{"compound": "InAl2N3", "space_group": "P3m1, no. 156", "system": "+2% strain applied along the [0001] axis", "method": "r²SCAN", "minimum optical phonon frequency ω_min at the Γ point (imaginary modes negative) [cm^-1]": 112.6, "average lattice thermal conductivity at 300 K [W/(m·K)]": 79.79, "lattice thermal conductivity perpendicular to the c axis at 300 K [W/(m·K)]": 97.91, "lattice thermal conductivity κL along c at 300 K [W/(m·K)]": 43.54, "average κL at 300 K (isotopically pure) [W/(m·K)]": 80.26}
{"compound": "Hg3GeO2F6", "space_group": "P-3m1, no. 164", "method": "r2SCAN+rVV10 shifted to the HSE06 gap", "long-wavelength limit of the optical refractive index n∞": 1.72, "high-frequency dielectric constant": 2.97, "index of refraction at 589 nm": 1.76, "birefringence in the long-wavelength limit": 0.160, "refractive-index anisotropy at 589 nm": 0.178, "Abbe number": 31}
{"compound": "(010)-oriented Ag(AsF6)F surface", "space_group": "Pnma, no. 62", "system": "top layer 2 F, then AgAsF3", "method": "r²SCAN", "m_loc of the uppermost Ag sites [μB]": 0.46}
{"compound": "TlCa2PuBr8", "space_group": "P2/m, no. 10", "method": "r2SCAN+U", "mean Bader basin volume V_Bader of Tl [Å^3]": 31.9, "mean Bader basin volume V_Bader of Ca [Å^3]": 14.4, "mean Bader basin volume V_Bader of Pu [Å^3]": 21.8, "mean Bader basin volume V_Bader of Br [Å^3]": 42.2}